When trigonal BaPtWO₆ (space group No. 149) is calculated with LDA+U, the volume of the unit cell (Z = 1) is 132.8 Å³.

We ran hybrid DFT (HSE06) on rhombohedral InGa₄N₃As₂ (space group No. 160) and found that its volume of the unit cell (hexagonal axes, Z = 3) is 492.7 Å³.

We ran DFT-PBEsol on tetragonal BaNiGe (space group No. 129) and found that its volume of the unit cell is 160.4 Å³ and its number of formula units Z is 2.

We ran PET-OMat-S (machine-learned potential) on tetragonal La₂Rh₄FeSb₃ (space group No. 115) and found that its volume of the unit cell is 209.9 Å³ and its number of atoms in the cell is 10.

When trigonal Mg₂Pd₃Sn (space group No. 164) is calculated with hybrid DFT (HSE06), the volume of the unit cell is 98.86 Å³ and the number of atoms in the cell is 6.

We ran PBE+D3(BJ) on monoclinic Hf₂Te₃S₃ (space group No. 6) and found that its volume of the unit cell is 189.7 Å³ and its number of formula units Z is 1.

When rhombohedral Pd₂Se₃ (space group No. 148) is calculated with PET-OMAD-S (machine-learned potential), the volume of the unit cell (hexagonal axes, Z = 6) is 592.6 Å³.

When triclinic MgSc₂SeS₂Te (space group No. 1) is calculated with SevenNet-0 (machine-learned potential), the volume of the unit cell is 210.2 Å³ and the number of atoms in the cell is 7.

When monoclinic NbHf₂Te₃SSe₂ (space group No. 8) is calculated with HSE06+D3(BJ), the volume of the unit cell (Z = 2) is 435.6 Å³ and the volume per atom is 24.20 Å³.

When tetragonal TaTiC₂ (space group No. 123) is calculated with DFT-PBE, the volume of the unit cell (4 atoms) is 43.02 Å³ and the volume per atom is 10.75 Å³.

We ran DFT (r2SCAN) on monoclinic Ag₂₄RuP₂₃S₂₄ (space group No. 8) and found that its volume of the unit cell (Z = 2) is 2994 Å³.

When trigonal CaZn₄O₅ (space group No. 156) is calculated with DFT (r2SCAN), the volume of the unit cell (20 atoms) is 257.0 Å³.

We ran DFT (r2SCAN) on tetragonal La₅AgIn₄ (space group No. 123) and found that its volume of the unit cell (Z = 1) is 302.6 Å³.

When hexagonal KHgAs (space group No. 194) is calculated with DFT-PBEsol, the volume of the unit cell (Z = 2) is 177.2 Å³.

When CuMgOF2 (space group P2/m) is calculated with DFT (r2SCAN), the volume of the unit cell (20 atoms) is 212.4 Å³ and the volume per atom is 10.62 Å³.

We ran PET-MAD-S 1.6 (machine-learned potential) on monoclinic Sn₂GeSe₃ (space group No. 15) and found that its volume of the unit cell (24 atoms) is 622.5 Å³.